{"formula": "chalcopyrite LiAlTe2", "xc": "phonons at Γ and the response to a field (r²SCAN)", "static relative permittivity supplied to AMSET": 7.7, "effective polar phonon frequency in energy units [meV]": 40}
{"formula": "ScSnS3", "sg": "R-3, rhombohedral", "case": "temperature: 300, carriers: holes, doping: 19", "xc": "phonons at Γ and the response to a field (r²SCAN+rVV10)", "static relative permittivity supplied to AMSET": 34.5, "effective polar phonon frequency in energy units [meV]": 30}
{"formula": "SnGe3Se4", "sg": "R3m, rhombohedral", "case": "temperature: 900, bands: hse06, carriers: electrons, doping: 19", "xc": "phonons at Γ and the response to a field (r²SCAN+rVV10)", "static relative permittivity supplied to AMSET": 70.0, "effective polar phonon frequency in energy units [meV]": 21}
{"formula": "hexagonal Li2O2", "sg": "P63/mmc", "xc": "phonons at Γ and the response to a field (r²SCAN)", "static relative permittivity supplied to AMSET": 8.6, "effective polar phonon frequency in energy units [meV]": 73}
{"formula": "Li2CuSb", "sg": "F-43m, cubic", "case": "temperature: 600, bands: hse06, carriers: holes, doping: 19", "xc": "phonons at Γ and the response to a field (r²SCAN+rVV10)", "static relative permittivity supplied to AMSET": 21.5, "effective polar phonon frequency in energy units [meV]": 32}
{"formula": "AlSiCN", "sg": "P3m1, trigonal", "xc": "phonons at Γ and the response to a field (r²SCAN+rVV10)", "static relative permittivity supplied to AMSET": 9.4, "effective polar phonon frequency in energy units [meV]": 115}
{"formula": "Mg13HgSi7", "sg": "R3", "case": "temperature: 300, bands: hse06, carriers: holes, doping: 19", "xc": "phonons at Γ and the response to a field (r²SCAN)", "static relative permittivity supplied to AMSET": 24.4, "effective polar phonon frequency in energy units [meV]": 32}
{"formula": "Cs2KSb", "sg": "P63/mmc", "case": "temperature: 300, bands: hse06, carriers: holes, doping: 19", "xc": "phonons at Γ and the response to a field (r²SCAN+rVV10)", "static relative permittivity supplied to AMSET": 9.9, "effective polar phonon frequency in energy units [meV]": 12}
{"formula": "Ba2AgAsTe", "sg": "P6_3/mmc, hexagonal", "case": "temperature: 300, bands: hse06, carriers: holes, doping: 19", "xc": "phonons at Γ and the response to a field (r²SCAN+rVV10)", "static relative permittivity supplied to AMSET": 16.0, "effective polar phonon frequency in energy units [meV]": 18}
{"formula": "Zn2GeSiAs4", "sg": "I-4, tetragonal", "xc": "phonons at Γ and the response to a field (r²SCAN)", "static relative permittivity supplied to AMSET": 13.7, "effective polar phonon frequency in energy units [meV]": 33}
{"formula": "AgInSnSe4", "sg": "I-4, tetragonal", "xc": "phonons at Γ and the response to a field (r²SCAN+rVV10)", "static relative permittivity supplied to AMSET": 10.9, "effective polar phonon frequency in energy units [meV]": 21}
{"formula": "In4S3", "sg": "C2/m", "case": "temperature: 600, bands: hse06, carriers: holes, doping: 19", "xc": "phonons at Γ and the response to a field (r²SCAN)", "static relative permittivity supplied to AMSET": 20.1, "effective polar phonon frequency in energy units [meV]": 19}
{"formula": "GaAlN2", "sg": "Pmc2_1, orthorhombic", "case": "temperature: 300, bands: hse06, carriers: holes, doping: 19", "xc": "phonons at Γ and the response to a field (r²SCAN)", "static relative permittivity supplied to AMSET": 9.0, "effective polar phonon frequency in energy units [meV]": 97}
{"formula": "TlInSe2", "sg": "R-3m, rhombohedral", "xc": "phonons at Γ and the response to a field (r²SCAN+rVV10)", "static relative permittivity supplied to AMSET": 34.9, "effective polar phonon frequency in energy units [meV]": 18}
{"formula": "Sn2TeSe", "sg": "P2_1/c, monoclinic", "case": "temperature: 600, bands: hse06, carriers: electrons, doping: 19", "xc": "phonons at Γ and the response to a field (r²SCAN+rVV10)", "static relative permittivity supplied to AMSET": 35.0, "effective polar phonon frequency in energy units [meV]": 18}